First-principles data

crystal & symmetry & case & functional & mean isomer shift against CaSnO3 or SnO2 [mm/s] \\
\hline
intermetallic V$_{12}$PdSn$_{3}$ & Pmmm, orthorhombic & 119Sn Mössbauer spectrum & r²SCAN & 1.46 \\
intermetallic ScNiSn$_{2}$ & Cmcm, orthorhombic & 119Sn Mössbauer spectrum & r²SCAN & 1.66 \\
Sn$_{4}$PTe$_{2}$Se & P2/m, monoclinic & 119Sn Mössbauer spectrum & r2SCAN+rVV10 & 3.23 \\
intermetallic MgSn$_{5}$ & C2/m, monoclinic & 119Sn Mössbauer spectrum & r²SCAN & 2.84 \\
SrLaSn2 & Pmc21 & 119Sn Mössbauer spectrum & r²SCAN & 1.97 \\